hexagonal CaLaPt2Ni6B2 (space group P6/mmm, no. 191), (0001) biaxial strain, ε = +1% by PBEsol+DMFT -> γel 11.12 mJ/(mol K²)
monoclinic ZnB2O4 (space group C2/c, no. 15) by r2SCAN -> entropy of lattice vibrations at 50 K 4.2 J/(mol K), entropy of lattice vibrations at 100 K 16.8 J/(mol K), entropy of lattice vibrations at 200 K 47.6 J/(mol K), entropy of lattice vibrations at 298 K 79.8 J/(mol K), entropy of lattice vibrations at 600 K 164.5 J/(mol K), entropy of lattice vibrations at 1000 K 242.9 J/(mol K)
trigonal Mo2Zn (space group P-3m1, no. 164) by r2SCAN -> energy above the convex hull 96 meV/atom, cohesive energy of the solid 4.18 eV atom⁻¹, electronic density of states at the Fermi level N(EF) 0.32 per eV per atom, bare electronic specific heat coefficient γ 2.28 mJ/(mol K²), mass per unit volume 9.43 g/cc
rhombohedral AgAuBi6 (space group R-3, no. 148) by r²SCAN+rVV10 -> energy above the convex hull 126 meV/atom, cohesive energy of the solid 2.68 eV atom⁻¹, electronic density of states at the Fermi level N(EF) 0.51 per eV per atom, bare electronic specific heat coefficient γ 9.68 mJ/(mol K²), mass per unit volume 11.33 g/cc, ΔHf (incl. SOC) 0.117 eV atom⁻¹
monoclinic SmVO4 (space group P2_1/c, no. 14) by r²SCAN+U, quasi-harmonic to first order, at constant pressure, with the electrons' part, if any -> r2SCAN+U isobaric heat capacity at room temperature 112.2 J/(mol K)
NbPt (space group Pmma) by PBEsol+DMFT -> γel 3.912 mJ/(mol K²)
monoclinic Li2MgNiO4 (space group P2/c, no. 13) by r²SCAN, harmonic, at constant volume -> molar heat capacity at constant volume at 298 K (harmonic, r²SCAN) 142.4 J/(mol K)
monoclinic La2CuGeN (space group P2_1/m, no. 11) by r2SCAN -> energy above the convex hull 78 meV/atom, cohesive energy of the solid 5.07 eV atom⁻¹, electronic density of states at the Fermi level N(EF) 0.34 per eV per atom, bare electronic specific heat coefficient γ 4.05 mJ/(mol K²), mass per unit volume 6.66 g/cc
a-Te45Ge33Se22 by r²SCAN+rVV10 (remark: a learned potential made the glass) -> vibrational entropy at room temperature 5.38 k_B per atom, zero-point energy per atom 22.9 meV/atom
rhombohedral Nb2CBi2 (space group R-3m, no. 166) by r²SCAN+rVV10 -> energy above the convex hull 28 meV/atom, cohesive energy of the solid 5.61 eV atom⁻¹, electronic density of states at the Fermi level N(EF) 0.47 per eV per atom, bare electronic specific heat coefficient γ 5.55 mJ/(mol K²), mass per unit volume 9.83 g/cc, ΔHf (incl. SOC) -0.319 eV atom⁻¹
FeB-type LaCu by r2SCAN -> energy above the convex hull 0.0 meV/atom, cohesive energy of the solid 4.08 eV atom⁻¹, electronic density of states at the Fermi level N(EF) 0.60 per eV per atom, bare electronic specific heat coefficient γ 2.84 mJ/(mol K²), mass per unit volume 6.84 g/cc
tetragonal LuFe2Si2 (space group I4/mmm, no. 139), (100) face, 7.7 Å slab by PBEsol+DMFT -> γel 41.095 mJ/(mol K²)
hexagonal NiRu4P3 (space group P6_3mc, no. 186) by r2SCAN -> energy above the convex hull 12 meV/atom, cohesive energy of the solid 5.56 eV atom⁻¹, electronic density of states at the Fermi level N(EF) 0.42 per eV per atom, bare electronic specific heat coefficient γ 7.84 mJ/(mol K²), mass per unit volume 8.66 g/cc
tetragonal Ca2TiPt4Ge3 (space group P-4m2, no. 115) by r2SCAN -> energy above the convex hull 53 meV/atom, cohesive energy of the solid 5.22 eV atom⁻¹, electronic density of states at the Fermi level N(EF) 0.52 per eV per atom, bare electronic specific heat coefficient γ 12.3 mJ/(mol K²), mass per unit volume 10.1 g/cc, ΔHf (incl. SOC) -0.889 eV atom⁻¹
Ba6Ni5O15 (space group R32) by r²SCAN+U -> CV at 50 K 112 J/(mol K), CV at 100 K 242 J/(mol K), CV at 200 K 419 J/(mol K), CV at 298 K 515 J/(mol K), CV at 600 K 608 J/(mol K), CV at 1000 K 634 J/(mol K)
cubic Mn3FeIr12 (space group Im-3m, no. 229) by PBEsol+DMFT -> γel 77.57 mJ/(mol K²)
hexagonal BaYZn4 (space group P6/mmm, no. 191) by r2SCAN -> energy above the convex hull 0.0 meV/atom, cohesive energy of the solid 2.36 eV atom⁻¹, electronic density of states at the Fermi level N(EF) 0.67 per eV per atom, bare electronic specific heat coefficient γ 9.54 mJ/(mol K²), mass per unit volume 5.65 g/cc
low-temperature GeS2 (space group Fdd2, no. 43) by r²SCAN+rVV10, harmonic, at constant volume -> molar heat capacity at constant volume at 298 K (harmonic, r²SCAN) 65.4 J/(mol K); vs experimental value: GeS2 (phase not stated): heat capacity = 15.702 cal/(mol K) (298 K)
SrRu2P2 (space group I4/mmm) by PBEsol -> orientation-averaged linear thermal expansion coefficient αL(300 K) 9.675 ×10⁻⁶ K⁻¹, average Grüneisen parameter at room temperature 1.029, heat capacity Cp at room temperature 112.80 J/(mol K), entropy at 298.15 K 139.55 J/(mol K)
VWO5 (space group C2/c) by PBEsol+DMFT -> γel 12.103 mJ/(mol K²)
tetragonal Ti4Ru5Al (space group P4/mmm, no. 123) by r2SCAN -> energy above the convex hull 11 meV/atom, cohesive energy of the solid 6.23 eV atom⁻¹, electronic density of states at the Fermi level N(EF) 0.22 per eV per atom, bare electronic specific heat coefficient γ 5.1 mJ/(mol K²), mass per unit volume 8.46 g/cc
monoclinic ordered Ga0.25Al0.75P0.25As0.75 (space group Pm, no. 6) by PBEsol -> lowest zone-center optical phonon frequency (negative if imaginary) 76.55 1/cm, orientation-averaged linear thermal expansion coefficient αL(300 K) 4.410 ×10⁻⁶ K⁻¹, average Grüneisen parameter at room temperature 0.603, heat capacity Cp at room temperature 44.18 J/(mol K), entropy at 298.15 K 54.28 J/(mol K)
Lu3(SeO3)4F (space group P63) by r2SCAN -> CV at 50 K 84 J/(mol K), CV at 100 K 188 J/(mol K), CV at 200 K 316 J/(mol K), CV at 298 K 384 J/(mol K), CV at 600 K 460 J/(mol K), CV at 1000 K 484 J/(mol K)
Nb12GaSn3 (space group Pmmm) by r2SCAN -> energy above the convex hull 19 meV/atom, cohesive energy of the solid 5.83 eV atom⁻¹, electronic density of states at the Fermi level N(EF) 1.47 per eV per atom, bare electronic specific heat coefficient γ 55.5 mJ/(mol K²), mass per unit volume 8.74 g/cc, ΔHf (incl. SOC) -0.222 eV atom⁻¹
Th3P4-type La3Se4 by r²SCAN, harmonic -> high-to-low edge ratio of the lowest-lying vibrational band gap at the r2SCAN level (1 if no gap opens) 1.08, zero-point vibrational energy (ZPVE) from the r2SCAN meta-GGA 20.4 meV/atom, vibrational contribution to the entropy at 298 K using the r²SCAN functional 300.3 J/(mol K)
amorphous CaO-doped SiO2 (13 mol% CaO) by r²SCAN+rVV10 (remark: a learned potential made the glass) -> vibrational entropy at room temperature 1.80 k_B per atom, zero-point energy per atom 100 meV/atom
monoclinic Co3Ir2Si5 (space group C2/m, no. 12), ε = +1.6% along [100], all other strain components zero by PBEsol+DMFT -> γel 17.58 mJ/(mol K²)
rhombohedral Mg2Ag4In3 (space group R-3m, no. 166) by r2SCAN -> energy above the convex hull 8 meV/atom, cohesive energy of the solid 2.59 eV atom⁻¹, electronic density of states at the Fermi level N(EF) 0.22 per eV per atom, bare electronic specific heat coefficient γ 4.68 mJ/(mol K²), mass per unit volume 7.51 g/cc
rhombohedral Y2Co5Ga2 (space group R-3m, no. 166) by r2SCAN -> energy above the convex hull 83 meV/atom, cohesive energy of the solid 4.43 eV atom⁻¹, electronic density of states at the Fermi level N(EF) 0.60 per eV per atom, bare electronic specific heat coefficient γ 12.69 mJ/(mol K²), mass per unit volume 7.51 g/cc
tetragonal Hf2Ge (space group I4/mcm, no. 140) by r2SCAN -> entropy of lattice vibrations at 50 K 9.9 J/(mol K), entropy of lattice vibrations at 100 K 36.6 J/(mol K), entropy of lattice vibrations at 200 K 78.6 J/(mol K), entropy of lattice vibrations at 298 K 106.5 J/(mol K), entropy of lattice vibrations at 600 K 157.5 J/(mol K), entropy of lattice vibrations at 1000 K 195.6 J/(mol K)
monoclinic MgSn2O5 (space group C2/c, no. 15) by r²SCAN, harmonic -> high-to-low edge ratio of the lowest-lying vibrational band gap at the r2SCAN level (1 if no gap opens) 1, zero-point vibrational energy (ZPVE) from the r2SCAN meta-GGA 70.4 meV/atom, vibrational contribution to the entropy at 298 K using the r²SCAN functional 139.2 J/(mol K)
rhombohedral Ca2PdPt3 (space group R-3m, no. 166) by PBEsol+DMFT -> γel 9.480 mJ/(mol K²)